Simulation summary

We ran r²SCAN on La2O2Te (space group I4/mmm, No. 139) (temperature: 300 K) and found that its frequency at which the normalised accumulated lattice thermal conductivity for 100 nm crystallites reaches 50% is 76 1/cm and its frequency at which the normalised accumulated lattice thermal conductivity for 100 nm crystallites reaches 90% is 339 1/cm. We ran r²SCAN+U on F6InNi (space group P-1, No. 2) (temperature: 300 K) and found that its frequency at which the normalised accumulated lattice thermal conductivity for 100 nm crystallites reaches 50% is 62 1/cm and its frequency at which the normalised accumulated lattice thermal conductivity for 100 nm crystallites reaches 90% is 165 1/cm. We ran r²SCAN+rVV10 on Se4VY (space group P-1, No. 2) (temperature: 300 K) and found that its frequency at which the normalised accumulated lattice thermal conductivity for 100 nm crystallites reaches 50% is 30 1/cm and its frequency at which the normalised accumulated lattice thermal conductivity for 100 nm crystallites reaches 90% is 93 1/cm. When Mg3O8Ta2 (space group C2/c, No. 15) (temperature: 600 K) is calculated with r²SCAN, the frequency at which the normalised accumulated lattice thermal conductivity for 100 nm crystallites reaches 50% is 60 1/cm and the frequency at which the normalised accumulated lattice thermal conductivity for 100 nm crystallites reaches 90% is 298 1/cm. When Ag2Ba3S4 (space group C2/m, No. 12) (temperature: 300 K) is calculated with r²SCAN+rVV10, the frequency at which the normalised accumulated lattice thermal conductivity for 100 nm crystallites reaches 50% is 45 1/cm and the frequency at which the normalised accumulated lattice thermal conductivity for 100 nm crystallites reaches 90% is 118 1/cm. When Ag2GeMgS4 (space group Pmn21, No. 31) (temperature: 300 K) is calculated with r²SCAN, the frequency at which the normalised accumulated lattice thermal conductivity for 100 nm crystallites reaches 50% is 37 1/cm and the frequency at which the normalised accumulated lattice thermal conductivity for 100 nm crystallites reaches 90% is 173 1/cm. When O4TaTb (space group C2/c, No. 15) (temperature: 600 K) is calculated with r²SCAN, the frequency at which the normalised accumulated lattice thermal conductivity for 100 nm crystallites reaches 50% is 84 1/cm and the frequency at which the normalised accumulated lattice thermal conductivity for 100 nm crystallites reaches 90% is 412 1/cm. We ran r²SCAN on AuGd3O6 (space group P-1, No. 2) (temperature: 600 K) and found that its frequency at which the normalised accumulated lattice thermal conductivity for 100 nm crystallites reaches 50% is 66 1/cm and its frequency at which the normalised accumulated lattice thermal conductivity for 100 nm crystallites reaches 90% is 306 1/cm. When Ba2MnNbO6 (space group I4/mmm) (at 300 K) is calculated with r²SCAN+U, the frequency at which the normalised accumulated lattice thermal conductivity for 100 nm crystallites reaches 50% is 117 1/cm and the frequency at which the normalised accumulated lattice thermal conductivity for 100 nm crystallites reaches 90% is 320 1/cm. When Li4SrP2 (space group R-3m) (at 600 K) is calculated with r²SCAN, the frequency at which the normalised accumulated lattice thermal conductivity for 100 nm crystallites reaches 50% is 81 1/cm and the frequency at which the normalised accumulated lattice thermal conductivity for 100 nm crystallites reaches 90% is 241 1/cm. When Ca2OP2Sr2 (space group I4/mmm, No. 139) (temperature: 300 K) is calculated with r²SCAN, the frequency at which the normalised accumulated lattice thermal conductivity for 100 nm crystallites reaches 50% is 81 1/cm and the frequency at which the normalised accumulated lattice thermal conductivity for 100 nm crystallites reaches 90% is 303 1/cm. We ran r²SCAN on BiB3O6 (space group Pca21) (at 600 K) and found that its frequency at which the normalised accumulated lattice thermal conductivity for 100 nm crystallites reaches 50% is 184 1/cm and its frequency at which the normalised accumulated lattice thermal conductivity for 100 nm crystallites reaches 90% is 663 1/cm. When Cl3CrRb (space group P-1, No. 2) (temperature: 300 K) is calculated with r²SCAN+U+rVV10, the frequency at which the normalised accumulated lattice thermal conductivity for 100 nm crystallites reaches 50% is 37 1/cm and the frequency at which the normalised accumulated lattice thermal conductivity for 100 nm crystallites reaches 90% is 138 1/cm. When La2ScCrS6 (space group P21/c) (at 300 K) is calculated with r²SCAN, the frequency at which the normalised accumulated lattice thermal conductivity for 100 nm crystallites reaches 50% is 55 1/cm and the frequency at which the normalised accumulated lattice thermal conductivity for 100 nm crystallites reaches 90% is 226 1/cm. We ran r²SCAN on B6C (space group R-3m, No. 166) (temperature: 300 K) and found that its frequency at which the normalised accumulated lattice thermal conductivity for 100 nm crystallites reaches 50% is 260 1/cm and its frequency at which the normalised accumulated lattice thermal conductivity for 100 nm crystallites reaches 90% is 476 1/cm. When B2 ClCs (temperature: 300 K) is calculated with r²SCAN+rVV10, the frequency at which the normalised accumulated lattice thermal conductivity for 100 nm crystallites reaches 50% is 43 1/cm and the frequency at which the normalised accumulated lattice thermal conductivity for 100 nm crystallites reaches 90% is 82 1/cm.